With PBEsol, we obtain for Pb2SeS3 (Fmm2) (remark: doubtful: the cell and its end members may not have kept one structure) an energy of mixing from PbSe2 and PbS2 in the I4/mcm structure of 10.72 meV/atom.